When Co$_{2}$MgZr$_{2}$ (space group P4/mbm) is calculated with DFT-r2SCAN, the ΔE$_{hull}$ is 112 meV per atom, the cohesive energy (E$_{coh}$) is 4.65 eV atom⁻¹, the D(E$_{F}$) is 1.00 per eV per atom, the unrenormalized Sommerfeld coefficient γ$_{0}$ is 11.85 mJ/(mol K²) and the theoretical density is 6.28 g/cm³.
We ran PBEsol+DMFT on C$_{2}$Nb$_{3}$P$_{2}$Sc (space group P3m1) and found that its γ is 4.824 mJ/(mol K²).
We ran DFT-r2SCAN on Be$_{2}$PtZr$_{2}$ (space group P4/mbm) and found that its ΔE$_{hull}$ is 0.0 meV per atom, its cohesive energy (E$_{coh}$) is 5.58 eV atom⁻¹, its D(E$_{F}$) is 0.61 per eV per atom, its unrenormalized Sommerfeld coefficient γ$_{0}$ is 7.20 mJ/(mol K²), its theoretical density is 8.69 g/cm³ and its energy of formation including the spin-orbit interaction is -0.656 eV atom⁻¹.
When amorphous silicon strontium boron oxynitride (Si$_{0.65}$Sr$_{0.2}$B$_{0.15}$O$_{0.74}$N$_{0.656}$) is calculated with r2SCAN+rVV10 (remark: a learned potential made the glass), the vibrational entropy at 300 K is 1.76 k_B per atom and the energy of zero-point motion is 102 meV per atom.
We ran DFT-r2SCAN on HfTiMoCu (space group F-43m) and found that its ΔE$_{hull}$ is 71 meV per atom, its cohesive energy (E$_{coh}$) is 5.22 eV atom⁻¹, its D(E$_{F}$) is 0.73 per eV per atom, its unrenormalized Sommerfeld coefficient γ$_{0}$ is 6.88 mJ/(mol K²), its theoretical density is 9.91 g/cm³ and its energy of formation including the spin-orbit interaction is -0.082 eV atom⁻¹.
We ran PET-MAD, harmonic, on a structure that the potential relaxed and DFT didn't on AuCaGaO$_{4}$ (space group P2$_{1}$/c) and found that its upper-to-lower edge frequency ratio of the lowest phonon band gap (machine-learning potential, 1 if no gap) is 1.03, its zero-point energy from a machine-learned potential is 63.9 meV per atom and its MLIP vibrational entropy S$_{vib}$ at 298 K is 141.4 J/(mol K).
When TiCuSiP (space group P4/nmm) (on the lattice of ZrCuSiP) is calculated with PBEsol+DMFT, the γ is 3.060 mJ/(mol K²).
When Mg2AgGa3 (space group Fmmm) is calculated with DFT-r2SCAN, the ΔE$_{hull}$ is 39 meV per atom, the cohesive energy (E$_{coh}$) is 2.58 eV atom⁻¹, the D(E$_{F}$) is 0.32 per eV per atom, the unrenormalized Sommerfeld coefficient γ$_{0}$ is 4.56 mJ/(mol K²) and the theoretical density is 5.58 g/cm³.
We ran DFT-r2SCAN on Ti2C (space group R-3m) and found that its ΔE$_{hull}$ is 20 meV per atom, its cohesive energy (E$_{coh}$) is 6.39 eV atom⁻¹, its D(E$_{F}$) is 0.67 per eV per atom, its unrenormalized Sommerfeld coefficient γ$_{0}$ is 4.74 mJ/(mol K²) and its theoretical density is 4.52 g/cm³.
We ran PBEsol+DMFT on MoNbSe$_{6}$W (space group P3m1) and found that its γ is 7.821 mJ/(mol K²).
When CoGa$_{5}$Rh$_{6}$ (space group Immm) is calculated with DFT-r2SCAN, the ΔE$_{hull}$ is 0.0 meV per atom, the cohesive energy (E$_{coh}$) is 4.94 eV atom⁻¹, the D(E$_{F}$) is 0.18 per eV per atom, the unrenormalized Sommerfeld coefficient γ$_{0}$ is 5.3 mJ/(mol K²) and the theoretical density is 10.59 g/cm³.
When Bi$_{4}$S$_{9}$Y$_{2}$ (space group P-3c1) is calculated with r2SCAN+rVV10, the vibrational entropy S$_{vib}$ at T = 50 K is 84 J/(mol K), the vibrational entropy S$_{vib}$ at T = 100 K is 212 J/(mol K), the vibrational entropy S$_{vib}$ at T = 200 K is 414 J/(mol K), the vibrational entropy S$_{vib}$ at T = 298 K is 550 J/(mol K), the vibrational entropy S$_{vib}$ at T = 600 K is 802 J/(mol K) and the vibrational entropy S$_{vib}$ at T = 1000 K is 993 J/(mol K).
When Ba3Ru2TaO9 (space group P63/mmc) is calculated with DFT-r2SCAN, the ΔE$_{hull}$ is 0.0 meV per atom, the cohesive energy (E$_{coh}$) is 6.01 eV atom⁻¹, the D(E$_{F}$) is 0.24 per eV per atom, the unrenormalized Sommerfeld coefficient γ$_{0}$ is 8.4 mJ/(mol K²), the theoretical density is 7.68 g/cm³ and the energy of formation including the spin-orbit interaction is -2.533 eV atom⁻¹.
We ran PBEsol+DMFT on CCr (space group Fm-3m) and found that its γ is 9.318 mJ/(mol K²).
When Hf$_{5}$IrMn$_{4}$ (space group P4/mmm) is calculated with DFT-r2SCAN, the ΔE$_{hull}$ is 120 meV per atom, the cohesive energy (E$_{coh}$) is 5.42 eV atom⁻¹, the D(E$_{F}$) is 0.71 per eV per atom, the unrenormalized Sommerfeld coefficient γ$_{0}$ is 16.8 mJ/(mol K²), the theoretical density is 13.06 g/cm³ and the energy of formation including the spin-orbit interaction is -0.249 eV atom⁻¹.
We ran r2SCAN+rVV10 on Cs$_{3}$S$_{6}$Tb$_{2}$U (space group C2/m) and found that its ΔE$_{hull}$ is 6 meV per atom, its D(E$_{F}$) is 0.14 per eV per atom, its unrenormalized Sommerfeld coefficient γ$_{0}$ is 4.0 mJ/(mol K²), its theoretical density is 5.40 g/cm³, its non-4f contribution to the total magnetic moment is 3 μB per formula unit and its energy of formation including the spin-orbit interaction is -2.012 eV atom⁻¹.
We ran DFT-r2SCAN on CsCrPuO₆ (space group No. 74) and found that its ΔE$_{hull}$ is 179 meV per atom, its cohesive energy (E$_{coh}$) is 4.98 eV atom⁻¹, its D(E$_{F}$) is 0.10 per eV per atom, its unrenormalized Sommerfeld coefficient γ$_{0}$ is 2.16 mJ/(mol K²), its theoretical density is 6.31 g/cm³ and its energy of formation including the spin-orbit interaction is -2.336 eV atom⁻¹.
We ran DFT-r2SCAN on AuHf$_{6}$In (space group Pm-3) and found that its ΔE$_{hull}$ is 44 meV per atom, its cohesive energy (E$_{coh}$) is 5.72 eV atom⁻¹, its D(E$_{F}$) is 0.90 per eV per atom, its unrenormalized Sommerfeld coefficient γ$_{0}$ is 16.96 mJ/(mol K²), its theoretical density is 13.77 g/cm³ and its energy of formation including the spin-orbit interaction is -0.235 eV atom⁻¹.
When Zr2NbRuN4 (space group Pmm2) is calculated with PBEsol+DMFT, the γ is 14.008 mJ/(mol K²).
When Ga$_{2}$In$_{4}$Mg$_{3}$ (space group C2/c) is calculated with DFT-r2SCAN, the ΔE$_{hull}$ is 75 meV per atom, the cohesive energy (E$_{coh}$) is 2.32 eV atom⁻¹, the D(E$_{F}$) is 0.38 per eV per atom, the unrenormalized Sommerfeld coefficient γ$_{0}$ is 8.10 mJ/(mol K²) and the theoretical density is 5.51 g/cm³.
We ran DFT-r2SCAN on Au8Al3 with Zn on 3 of 32 Au sites (remark: it fails the test of stability) and found that its ΔV/V on formation from the elements is -1.29 %, its formation enthalpy ΔH$_{f}$ is -0.273 eV/atom and its formation energy relative to competing phases is 0.022 eV/atom.
When scheelite-type CaO$_{4}$Se is calculated with DFT-r2SCAN, the constant-volume heat capacity (Cv, 50 K) is 15.0 J/(mol K), the constant-volume heat capacity (Cv, 100 K) is 47.4 J/(mol K), the constant-volume heat capacity (Cv, 200 K) is 87.6 J/(mol K), the constant-volume heat capacity (Cv, 298 K) is 109.2 J/(mol K), the constant-volume heat capacity (Cv, 600 K) is 135.6 J/(mol K) and the constant-volume heat capacity (Cv, 1000 K) is 144.0 J/(mol K).
We ran DFT-r2SCAN on CNO$_{2}$Y$_{4}$ (space group I4/mmm) and found that its ΔE$_{hull}$ is 28 meV per atom, its cohesive energy (E$_{coh}$) is 6.60 eV atom⁻¹, its D(E$_{F}$) is 0.17 per eV per atom, its unrenormalized Sommerfeld coefficient γ$_{0}$ is 3.28 mJ/(mol K²) and its theoretical density is 5.85 g/cm³.
We ran PBEsol+DMFT on Fe$_{4}$Ga$_{5}$Ir (space group P4/mmm) and found that its γ is 51.88 mJ/(mol K²).